the Sc₃CoC₄/GaAs(001) interface was studied in r²SCAN, where its interfacial energy per unit area (γ_int) equals -0.13 J m-2.
Within GGA-PBEsol, Cs₂KMoBrF₅ (space group I4mm) ((001) in-plane biaxial strain of +1.5%) is found to have an atomic volume of 23.7 Å3/atom.
Sr₄Ca₂Bi₅ (space group Ibam) was studied in r2SCAN+rVV10, where its resistivity–mean free path product along the worst axis equals 134 ×10⁻¹⁶ Ω m².
Within r2SCAN+rVV10, beta-Zn₂(SeO₃)Cl₂ is found to have an in-plane me* of 2.6 m_e, a density-of-states mass of conduction electrons of 2.8 m_e, a conduction-band effective DOS at 300 K of 1.2e+20 per cm³, a CB1–CB2 separation of 0.11 eV, a mh* of 4.2 m_e and a hole eff. mass (in-plane) of 4.9 m_e.